Simulation summary

Calculations on bismuth platinate pyrochlore with DFT (PBEsol) yield a magnetic moment of 0.00 μB/formula unit.
Calculations on LiVTe₂ [C2/m, monoclinic] with r2SCAN meta-GGA yield a magnetic moment of 2.05 μB/formula unit.
Calculations on CuMnO₂ [P-1, triclinic] with DFT-LDA yield a magnetic moment of 0.00 μB/formula unit.
Calculations on Cs2SrPbF6 [Pc] with r2SCAN meta-GGA yield a magnetic moment of 0.00 μB/formula unit.